Calculated properties

Task: estimate the HSE06+SOC result for conduction electrons in Na<sub>3</sub>VOS<sub>3</sub> (Cmc2<sub>1</sub>, #36).
Answer: Seebeck coefficient (1e+18 cm⁻³ doping, 300 K) -678 μV/K, Seebeck coefficient (1e+19 cm⁻³ doping, 300 K) -480 μV/K, Seebeck coefficient (1e+20 cm⁻³ doping, 300 K) -285 μV/K and Seebeck coefficient (1e+21 cm⁻³ doping, 300 K) -110 μV/K

Q: What does r2SCAN+rVV10 give for silicon-carbon glass (35 at.% Si and 65 at.% C, 2.462 g/cm3) (remark: a learned potential made the glass)?
A: The isochoric specific heat capacity from harmonic phonons at 100 K is 0.181 kJ/(kg K), the isochoric specific heat capacity from harmonic phonons at 150 K is 0.352 kJ/(kg K), the isochoric specific heat capacity from harmonic phonons at 200 K is 0.513 kJ/(kg K), the isochoric specific heat capacity from harmonic phonons at 250 K is 0.654 kJ/(kg K), the isochoric specific heat capacity from harmonic phonons at 300 K is 0.772 kJ/(kg K) and the isochoric specific heat capacity from harmonic phonons at 400 K is 0.949 kJ/(kg K).

Q: What does LDA give for Na<sub>2</sub>TlPS<sub>4</sub> (I-42m, #121)?
A: The mean atomic volume is 22.9 Å^3/atom.

Task: estimate the r2SCAN result for YScIr2Ge4 (Immm).
Answer: mean atomic volume 18.2 Å^3/atom

Task: estimate the r2SCAN result for MoPd<sub>2</sub>Au (R3m, #160).
Answer: Mo quadrupolar asymmetry parameter η<sub>Q</sub> 0.00

Q: What does r2SCAN give for Y<sub>3</sub>Pd<sub>2</sub>Au (Cmmm, #65)?
A: The energy width ΔE of the hyperbolic window is 0.00 eV and the interband ε<sub>2</sub> averaged over 800–2500 nm is 11.

Task: estimate the r2SCAN+rVV10 result for 1L-HfS<sub>2</sub> in contact with Mo (110) (remark: the sheet didn't stay whole).
Answer: unrelaxed separation energy per unit area 2.28 J/m^2, out-of-plane spacing between the 2D layer and the electrode 2.04 Å, contact work function 4.62 eV and change in E<sub>vac</sub> after adding the 2D layer 0.268 eV

Task: estimate the r2SCAN result for Ag<sub>3</sub>B<sub>2</sub> (P-3, #147).
Answer: volumetric mass density 8.70 g cm⁻³, energy above the lowest-energy combination of other phases 93 meV/atom, atomization energy per atom 4.11 eV/atom and D(E<sub>F</sub>) 0.17 per eV per atom

Q: What does r2SCAN give for CaCu<sub>2</sub>In<sub>9</sub> (I4<sub>1</sub>/amd, #141)?
A: The Bader volume averaged over Ca sites is 17.6 Å3, the Bader volume averaged over Cu sites is 17.9 Å3 and the Bader volume averaged over In sites is 26.5 Å3.

Task: estimate the r2SCAN result for Ca2CuF6 (Cmce).
Answer: G-modulus 40.8 GPa, elastic modulus 106 GPa, Poisson ratio 0.30, volumetric mass density 3.71 g cm⁻³, bulk modulus (K) 85.6 GPa and A^U 0.16

Task: estimate the r2SCAN+rVV10 result for a (001) slab of TaW<sub>4</sub>Mo (P2<sub>1</sub>/m, #11) (15.5-Å-thick slab).
Answer: WF 4.00 eV

Q: What does r2SCAN give for Fe<sub>3</sub>Rh<sub>12</sub>Pt (P4/mmm, #123)?
A: The largest on-site spin moment (sphere-integrated) is 3.37 μB.

Q: What does r2SCAN give for YPdPtSi<sub>2</sub> (P4/nmm, #129)?
A: The interband ε<sub>2</sub> at 0.5 eV is 46, the interband ε<sub>2</sub> at 0.75 eV is 27, the interband ε<sub>2</sub> at 1 eV is 23, the interband ε<sub>2</sub> at 1.25 eV is 25, the interband ε<sub>2</sub> at 1.5 eV is 16 and the interband ε<sub>2</sub> at 2 eV is 9.5.

Q: What does r2SCAN+rVV10 give for Ba<sub>4</sub>SbAsO (Cmcm, #63)?
A: The elastic constant C<sub>11</sub> is 76.3 GPa, the elastic constant C<sub>12</sub> is 24.9 GPa, the elastic constant C<sub>13</sub> is 27.0 GPa, the elastic constant C<sub>22</sub> is 65.1 GPa, the elastic constant C<sub>23</sub> is 22.0 GPa and the elastic constant C<sub>33</sub> is 76.0 GPa.

Q: What does r2SCAN+U give for Li<sub>2</sub>NiRh<sub>2</sub>O<sub>6</sub> (C2/m, #12)?
A: The modulus of the nickel nuclear quadrupole coupling e²Qq/h is 2.39 MHz, the position of the highest-frequency peak in the nickel NQR spectrum is 1.20 MHz, the electric field gradient V<sub>zz</sub> at Rh is -5.90 ×10²¹ V/m² and the Rh quadrupolar asymmetry parameter η<sub>Q</sub> is 0.80.

Task: estimate the r2SCAN+rVV10 result for C<sub>18</sub>H<sub>12</sub>Br<sub>4</sub> (P-1, #2).
Answer: CBM effective mass 0.59 mₑ

Q: What does r2SCAN+rVV10 give for amorphous Si69B31 oxynitride with 15% N (remark: a learned potential made the glass; the cells have voids)?
A: The ⟨Z*⟩ of B is 2.08 e, the ⟨Z*⟩ of N is -1.86 e, the ⟨Z*⟩ of O is -1.61 e and the ⟨Z*⟩ of Si is 3.17 e.

Q: What does r2SCAN+U give for LiCr<sub>3</sub>O<sub>8</sub> (C2/m, #12)?
A: The ΔE<sub>hull</sub> is 0.0 meV/atom and the volumetric mass density is 3.44 g cm⁻³.

Task: estimate the r2SCAN+rVV10 result for a RuAl (110) coating on baddeleyite-type ZrO<sub>2</sub> (111) (remark: this method failed a lab check: a work of adhesion's change between two substrates).
Answer: reversible work per unit area to separate the interface into two free surfaces 1.54 J/m^2, adhesion work (no more than twice the surface energy of the metal) 1.54 J/m^2 and equilibrium wetting angle θ<sub>eq</sub> 115 degrees

Q: What does r2SCAN+rVV10 give for Y4GeAsTe2 (P2/m)?
A: The abs. cross section per particle volume (small sphere in water, 400–700 nm) is 12 μm²/μm³ and the abs. cross section per particle volume (small sphere in water, 700–1350 nm) is 6.2 μm²/μm³.

Task: estimate the r2SCAN+U result for YCo3O6 (C2/m).
Answer: mean Y on-site force constant 185 N/m, mean Co on-site force constant 519 N/m and mean O on-site force constant 269 N/m

Q: What does r2SCAN+U give for CsCrV<sub>2</sub>O<sub>7</sub> (P2/c, #13)?
A: The Cs-projected mean phonon frequency is 71 cm⁻¹, the Cr-projected mean phonon frequency is 308 cm⁻¹, the V-projected mean phonon frequency is 362 cm⁻¹ and the O-projected mean phonon frequency is 458 cm⁻¹.

Q: What does r2SCAN give for Be<sub>3</sub>P<sub>2</sub> (P4<sub>2</sub>/nmc, #137) (T/K = 300)?
A: The third- to second-order force ratio F<sub>3</sub>/F<sub>2</sub> in percent at classical thermal displacements is 21, the 100 × τ<sub>4ph</sub>⁻¹/τ<sub>total</sub>⁻¹ for heat-carrying modes is 7 and the coherence contribution to lattice thermal conductivity in percent is 5.

Q: What does r2SCAN+rVV10 give for Cr<sub>9</sub>Te<sub>16</sub> (P-3m1, #164) (remark: the magnetic order is undecided)?
A: The net magnetic moment μ is 0.00 Bohr magnetons per atom.